{"compound": "CsNa2I3", "space_group": "C2/m", "method": "r2SCAN", "cell volume [Å³]": 488.3, "number of formula units Z": 2, "volume per atom [Å³]": 40.69}